Computed values

With r2SCAN, we obtain for Mg3ScN3 in R-3m an atomic volume of 12.7 Å³ per atom.
Calculations on SrPb4Te5 in Immm with a fit to the RPA's screening (on r2SCAN's bands) yield a range-separation parameter of the model dielectric function of 1.13 Å⁻¹.
Calculations on chalcopyrite TlAgS2 with r2SCAN yield an atomic volume of 25.7 Å³ per atom.
With r2SCAN+rVV10, we obtain for niobium tetratelluride (110) (P4/mcc) deposited on yttrium oxyfluoride (0001) (R-3m) a shortest interatomic distance across the interface of 3.15 angstrom and a dipole-induced potential shift at the interface of -0.106 eV.
Experimentally, Co2FeAl0.5Si0.5 (alloy, Heusler, Fm-3m) has a saturation moment per atom of 1.38 μB (epitaxial film, low temperature, SQUID magnetometry). Calculations on Fe2Co4AlSi in R-3m with r2SCAN + spin-orbit coupling yield a magnetocrystalline anisotropy coefficient of 0.030 MJ/m³, a magnetic anisotropy energy (MAE) of 0.0027 meV per magnetic atom and a μ₀M_spin of 1.44 T.
Calculations on C15H12F2O2 in P-1 with r2SCAN+rVV10 yield a fluorine 2p occupation number per atom of 5.3 and an occupied F 2p band centre relative to the VBM of -5.80 eV.
With r2SCAN, we obtain for Ti2ZnIn in P4/mmm a modulus of the zinc nuclear quadrupole coupling e²Qq/h of 17.9 MHz, a highest ν_NQR(Zn) of 5.38 MHz, a main component Vzz of the EFG tensor at In of -13.8 ×10²¹ V/m², an indium electric field gradient (EFG) asymmetry parameter of 0.00, a modulus of the indium nuclear quadrupole coupling e²Qq/h of 258 MHz and a highest ν_NQR(In) of 43.0 MHz.
Calculations on CoFeS4 in P2/m with r2SCAN yield an interband part of Im ε(ω) at a photon energy of 3 eV of 15 and an interband part of Im ε(ω) at a photon energy of 5 eV of 8.2.
With r2SCAN+U, we obtain for SrInPuBr6 in P-31c a Pu spin moment magnitude (with SOC) of 4.65 μ_B and a total spin moment M_spin with spin–orbit coupling (SOC) of 4.86 μB per formula unit.
Calculations on AgZn5Al6 in Cmmm with r2SCAN yield a ⟨q_Bader⟩(Ag) of -0.96 e, a ⟨q_Bader⟩(Zn) of -0.40 e and a ⟨q_Bader⟩(Al) of 0.50 e.
With HSE06, we obtain for Cs4PdP2S8 in P-1 a theoretical bandgap of 2.88 eV.
With r2SCAN, we obtain for La2IrPdCu in P4/nmm an atomic volume of 23.2 Å³ per atom.
Calculations on Cr5Fe3 in Cmmm with PBEsol+DMFT yield a largest long-lived d-shell local moment in the paramagnetic state of 1.188 μ_B, a highest instantaneous on-site magnetic moment of the d electrons of 2.081 μ_B and an effective mass enhancement of 2.245.
With r2SCAN, we obtain for Pd7ZnSb2 in I4/mmm a density of states at the Fermi energy including spin-orbit interaction of 0.34 per eV per atom.
With r2SCAN, we obtain for Ge2ON2 in Cc a germanium 4s occupation number per atom of 0.8, an occupied Ge 4s band centre relative to the VBM of -9.37 eV, a germanium 4p occupation number per atom of 1.1, an occupied Ge 4p band centre relative to the VBM of -4.28 eV, an oxygen 2p occupation number per atom of 5.0 and an occupied O 2p band centre relative to the VBM of -2.76 eV.
Calculations on a vacant tellurium site (Va_Te) in Mg2Cd3TeS4 in I-4m2 (at the chemical potential limit most favorable to the defect) with r2SCAN+rVV10 with HSE06 band edges yield a defect formation energy at the valence band maximum (q = +2) of 0.28 eV, a defect formation energy at the valence band maximum (q = +1) of 0.90 eV, a defect formation energy at the valence band maximum (q = 0) of 1.12 eV, a defect formation energy at the valence band maximum (q = -1) of 2.19 eV and a defect formation energy at the valence band maximum (q = -2) of 3.66 eV.
With r2SCAN, we obtain for Mg2ZrCu9 in R-3m a mean atoms-in-molecules (AIM) basin volume for Mg of 6.1 Å³, a mean atoms-in-molecules (AIM) basin volume for Zr of 15.3 Å³ and a mean atoms-in-molecules (AIM) basin volume for Cu of 15.3 Å³.
Calculations on LiTl3In2I6 in C2/m with r2SCAN+rVV10 yield a ⟨q_Bader⟩(Li) of 0.92 e, a ⟨q_Bader⟩(Tl) of 0.58 e, a ⟨q_Bader⟩(In) of 0.63 e and a ⟨q_Bader⟩(I) of -0.65 e.
With r2SCAN + spin-orbit coupling, we obtain for Mn4Ni15Al in P4/mmm a μ₀M_spin of 1.20 T.
Calculations on Tl2ZnF4 in I4/mmm with LDA yield an average electron effective mass of 0.43 m₀.
Calculations on HfP2S6 in R3 (at 300 kelvin) with r2SCAN+rVV10 yield a median mean free path (MFP) of heat-conducting phonons of 71 nm, a thermal-conductivity-weighted median phonon group velocity of 2.3 km/s and a median heat-carrier lifetime of 25 ps.
With PBEsol, we obtain for Ga8PAs6Sb in R3m a GH of 40.61 GPa, a Hill-averaged Young's modulus of 101.4 GPa, an elastic constant C11 of 127.2 GPa, an elastic constant C12 of 41.31 GPa, an elastic constant C13 of 32.77 GPa and an elastic constant C33 of 137.8 GPa.
With r2SCAN, we obtain for Sr5Pt2Au2 in Cmce a closest Pt–Pt contact distance of 2.81 angstrom, a minimum strontium–platinum bond distance d_min of 3.19 angstrom and a minimum strontium–gold bond distance d_min of 3.22 angstrom.
With GLLB-SC, we obtain for YTlSe2 in P6_3/mmc (remark: doubtful) an average electron effective mass of 0.44 m₀.